Simulation summary

* Lu2O3 in Ia-3: HSE06 bulk elastic modulus 159 GPa [expt.: bulk modulus 139 GPa (293 K)]
* AgGeSiP3 in Cm: PET-OMAD-S (machine-learned potential) bulk elastic modulus 85 GPa
* BCu₂H₂LiO₁₀P₂ in C2/c, #15: r2SCAN bulk elastic modulus 67 GPa
* AuCu₆Zn₂ in C2/m, #12: r2SCAN bulk elastic modulus 149 GPa
* SmSF in P4/nmm: r2SCAN bulk elastic modulus 112 GPa
* AlGa₄Mg₂ in I4/mmm, #139: r2SCAN bulk elastic modulus 64 GPa
* Hf₂InNZr in P4/mmm, #123: r2SCAN bulk elastic modulus 151 GPa
* AgCaSr₄ in P4/mmm, #123: r2SCAN bulk elastic modulus 16 GPa
* Ce₂O₁₁Te₄ in C2/c, #15: r2SCAN+U bulk elastic modulus 50 GPa
* BaMgNi₂O₆ in R3̄, #148: r2SCAN bulk elastic modulus 106 GPa
* BiHfNbO₆ in P4₂nm, #102: r2SCAN bulk elastic modulus 187 GPa
* Ag₃CaNi₄O₁₂ in Im3̄, #204: r2SCAN+U bulk elastic modulus 179 GPa
* Zr2SbS in R3m: MACE-MPA-0 (machine-learned potential) bulk elastic modulus 122 GPa
* Pr₅Si₃ in I4/mcm, #140: r2SCAN bulk elastic modulus 59 GPa
* Ca24Ru5ReO36 in P-3: r2SCAN bulk elastic modulus 119 GPa
* In₄NiPd₅ in C2/m, #12, at the lattice parameters of NiAu₅In₄: PBEsol bulk elastic modulus 70 GPa
* LaRhAl4Ge2 in P4/mmm: r2SCAN bulk elastic modulus 100 GPa
* Ca3Ni6RuB2 in Cm: r2SCAN bulk elastic modulus 117 GPa
* NbAuZnGa in Pmmm: r2SCAN bulk elastic modulus 152 GPa
* NiSnO3 in R-3: r2SCAN+U bulk elastic modulus 183 GPa
* AsKNa₂ in Fm3̄m, #225: HSE12 bulk elastic modulus 23 GPa
* Al₂Gd₃Ni₆ in Im3̄m, #229: r2SCAN bulk elastic modulus 105 GPa
* Ge₄N₈PbSi in R3m, #160: PET-OMat-S (machine-learned potential) bulk elastic modulus 187 GPa
* Se₄SnZn₂ in I4̄2m, #121: r2SCAN bulk elastic modulus 37 GPa
* AuCu₆Rh in P4/mmm, #123: r2SCAN bulk elastic modulus 174 GPa
* sodium strontium orthoborate in P2₁/c, #14: r2SCAN bulk elastic modulus 80 GPa
* Ag₂AuBa₂ in Amm2, #38: r2SCAN bulk elastic modulus 32 GPa
* CoLaMnP₂ in I4̄m2, #119: r2SCAN bulk elastic modulus 89 GPa
* Hf2SnV2Te10 in P-3m1: rVV10 bulk elastic modulus 31 GPa
* dicalcium cuprate in Immm, #71: r2SCAN, Reuss's bound at 300 K bulk elastic modulus 114 GPa
* In2Ga2BAs5 in I-4m2: PBEsol bulk elastic modulus 70 GPa
* Ba₂MgO₆Se in Fm3̄m, #225: r2SCAN bulk elastic modulus 131 GPa